First-principles data

* Pb₃ZrTi₂O₉ in Pmm2, point defect Pb_Zr: r2SCAN with HSE06 band edges (2−/0) defect level above the top of the valence band 1.89 eV, (2−/0) defect level below the bottom of the conduction band 1.50 eV
* Ca₅Ga₂Sb₆ in Pbam, point defect V_Sb, site 4h at 0.02 0.4 0.5: HSE06 (remark: further charges may be stable) (1−/1+) defect level above the top of the valence band 0.21 eV, (1−/1+) defect level below the bottom of the conduction band 0.15 eV
* wurtzite MgSe in P6₃mc, point defect Hᵢ: HSE06 (1−/1+) defect level above the top of the valence band 2.19 eV, (1−/1+) defect level below the bottom of the conduction band 1.49 eV
* InAsS₄ in I4̄, point defect Sn_In: r2SCAN+rVV10 with HSE06 band edges (remark: further charges may be stable) (1−/1+) defect level above the top of the valence band 1.95 eV, (1−/1+) defect level below the bottom of the conduction band 0.98 eV
* Ba₃(BO₃)P in P6₃/mmc, point defect Gd_Ba, site 2b at 0 0 0.25: HSE06 (remark: 4f levels left out) (0/1+) defect level above the top of the valence band 2.21 eV, (0/1+) defect level below the bottom of the conduction band 0.06 eV
* CaY₂S₄ in Pnma, point defect V_S, site 4c at 0.03 0.25 0.88: HSE06 (remark: further charges may be stable) (1+/2+) defect level above the top of the valence band 1.93 eV, (1+/2+) defect level below the bottom of the conduction band 0.54 eV
* InGaZnO₄ in P2/m, Hᵢ-W_In, an ordered alloy: HSE06 (remark: W_In–H_i(+4) may not be converged) (3+/4+) defect level above the top of the valence band 1.74 eV, (3+/4+) defect level below the bottom of the conduction band 1.24 eV
* rocksaline MgMoN₂, point defect Re_Mo: r2SCAN with HSE06 band edges (0/1+) defect level above the top of the valence band 1.17 eV
* wolframite-type InVO4 in P2/c, O vacancy, site 4g at 0.29 0.4 0.04: DD-RSH-CAM (remark: further charges may be stable) (1+/2+) defect level above the top of the valence band 1.93 eV, (1+/2+) defect level below the bottom of the conduction band 1.93 eV
* IrTe₆Br₃ in R3̄c, point defect Hᵢ: HSE06 (1−/1+) defect level above the top of the valence band 1.34 eV, (1−/1+) defect level below the bottom of the conduction band 0.32 eV
* CuPdSbS₃ in P2₁2₁2₁, point defect Gd_Pd: r2SCAN with HSE06 band edges (remark: further charges may be stable; 4f levels left out) (0/1+) defect level above the top of the valence band 1.33 eV, (0/1+) defect level below the bottom of the conduction band 0.02 eV
* high-temperature clinoenstatite (MgSiO3) in C2/c, interstitial H: HSE06 (1−/1+) defect level above the top of the valence band 4.59 eV, (1−/1+) defect level below the bottom of the conduction band 1.99 eV